DFT-PBEsol gives InGaSb2 (space group No. 156) a unit cell volume of 128.4 Å³, a number of formula units Z of 1 and a volume per atom of 32.10 Å³. MACE-MPA-0 (machine-learned potential) predicts that Pt4NiPd5Cu2 (space group No. 139) has a cell volume V of 349.9 Å³ and a number of atoms in the cell of 24. DFT-r2SCAN predicts that Fe2BiSb3F16 (space group No. 8) has a cell volume (Z = 2) of 646.2 Å³. r2SCAN+U gives ZnCo4SiO8 (space group Imm2) a unit cell volume of 270.5 Å³ and a number of formula units Z of 2.